First-principles data

Task: estimate the PBEsol result for PbSiSb2 (P3m1).
Answer: cell volume 127.5 Å³, number of formula units Z 1 and volume per atom 31.88 Å³